compound, symmetry, theory, volume of the unit cell [Å³], number of atoms in the cell
La3SbO7, "Cmcm, no. 63", r2SCAN, 661.3, 44